DFT results

C10H10BiBr5N2 [P-1] by r²SCAN+rVV10 => formation enthalpy -0.2 eV per atom
ZnFeP2O7 [P-1] by r²SCAN+U => mean atoms-in-molecules (AIM) charge on Zn 1.45 e, mean atoms-in-molecules (AIM) charge on Fe 1.54 e, mean atoms-in-molecules (AIM) charge on P 3.88 e, mean atoms-in-molecules (AIM) charge on O -1.54 e
BiHgInS4 [Imma] by r²SCAN+rVV10 shifted to the HSE06 gap => long-wavelength refractive index 2.92, optical dielectric constant 8.50, n(589 nm) 3.43, double refraction at long wavelengths 0.067, optical birefringence at 589 nm 0.183, direct absorption onset at α = 1 μm⁻¹ 1.96 eV
ordered Cd0.5Hg0.5O [R-3m] by DFT (PBEsol) (remark: doubtful) => ⟨dNN⟩ 2.053 Å
Al4GeO8 [C2/m] by HSE06 hybrid DFT => theoretical band gap 6.0 eV
Ga4PAs2Sb [Amm2], V_P^{0}, 32-atom cell, chemical potentials of the pure elements by r2SCAN meta-GGA => formation enthalpy 3.8 eV
La2FeTiPN3 [P4/nmm], j: 0.97, double counting: fixed, bands: pbesol, kelvin: 600 by PBEsol+DMFT at 600 K with J = 0.97 eV and a fixed double counting => smaller of the magnetic-ion shares of the valence and conduction band edge states in DMFT, taken as 0 when no gap exists or a wide band sets it 0.00 %
Ba2EuNbO6 [C2/c] by r2SCAN meta-GGA => modulus of elasticity in shear 47.4 GPa, tensile modulus 127 GPa, Poisson ratio 0.34, ρ 6.61 g/cm³, bulk modulus (K) 136 GPa, elastic anisotropy index Aᵁ 0.87; vs experiment: Ba2EuNbO6 (Fm-3m): density 6.75 g/cm³
HgC4N2H4Br2 [C2/m] by r²SCAN+rVV10 => ⟨V_Bader⟩(Hg) 20.1 Å3, ⟨V_Bader⟩(C) 10.0 Å3, ⟨V_Bader⟩(N) 14.0 Å3, ⟨V_Bader⟩(H) 5.8 Å3, ⟨V_Bader⟩(Br) 36.0 Å3
W2Rh3Ir3 [Pm], 193Ir Mössbauer spectroscopy by r2SCAN meta-GGA => average Mössbauer isomer shift (IS) referenced to iridium metal 0.71 mm/s
Cu2ZnIn2Se3S2 [Cm] by DFT (PBEsol) => lowest zone-centre optic mode frequency (negative when imaginary) 41.60 cm-1
Hf2Nb3C2N3 [C2/m] by HSE06 hybrid DFT (remark: doubtful: it includes the strain energy of another functional's geometry) => formation enthalpy -1.2 eV per atom
Mg3SeO2 [Cmc21] by DFT (PBEsol) => theoretical band gap 2.4 eV
Rb4Ce3BiS8 [R-3m] by r²SCAN+rVV10 => energy offset ΔE to the next same-spin valence band 0.00 eV, energy separation between the spin-up and spin-down valence-band maxima 0.03 eV
Ba3CeS7 [Imm2] by r²SCAN+rVV10 shifted to the HSE06 gap => theoretical onset energy in excess of the band gap Eg 0.07 eV, direct absorption onset at α = 10 μm⁻¹ 2.42 eV, α_dir(589 nm) 0.00 per μm, η_max of an ideal 0.5 μm thick solar cell (direct transitions only) 19.2 %
CoNiZnGe [F-43m], (110) surface, 4.0 Å film by HSE12s => electronic DOS in a window of about ±0.2 eV centered on the Fermi energy 0.309 states/eV per atom, electron spin polarization in an energy window around EF 5.11 %, maximum site-projected spin moment 1.995 μ_B
ScAl2N3 [Imm2] by PET-OMAD-S (machine-learned potential) => lowest zone-centre optic mode frequency (negative when imaginary) 204.1 cm-1, directionally averaged lattice thermal conductivity κL at 300 K 79.75 W m⁻¹ K⁻¹, lattice thermal conductivity (κxx + κyy + κzz)/3 at 300 K with one isotope per element 79.81 W m⁻¹ K⁻¹
Hf3Re2Tl [P4/mmm] by r2SCAN meta-GGA => mean ε2 over 800–2500 nm (interband only, no Drude term) 19
film of PdGa on O-terminated diamond(001) by r2SCAN meta-GGA => interface energy -1.51 J/m2
La2Pt2Ge3 [P21/m], Y substituting for La (9-fold site), 1 in 8 by r²SCAN+SOC (remark: doubtful: it includes the strain energy of another functional's geometry) => substitution energy E_sub 0.5 eV
LiIn2GaAs2Se2 [P-4m2] by an optimally tuned hybrid with spin-orbit coupling => theoretical band gap 1.4 eV
BaFe2As2 [I4/mmm], (001) surface by r2SCAN meta-GGA => E_vac − E_VBM 1.2 eV
ordered Mg0.5Cd0.5Br2 [R-3m] by r²SCAN+rVV10 => effective mass of holes in the a–b plane 2.3 mₑ, hole effective mass along the c axis 27 mₑ
SrIn [Pmma] by r2SCAN meta-GGA => Vzz at the Sr nucleus -1.23 ×10²¹ V/m², asymmetry parameter η of the Sr EFG tensor 0.43, magnitude of CQ(Sr) 9.07 MHz, frequency of the uppermost Sr NQR line 1.49 MHz, Vzz at the In nucleus -2.38 ×10²¹ V/m², asymmetry parameter η of the In EFG tensor 0.44